zinc-blende GaAs [F-43m], In on Ga's site next to In on Ga's site by HSE06 (remark: shallow levels aren't counted) -> charge state with the lowest formation energy at every E_F in the gap 0 e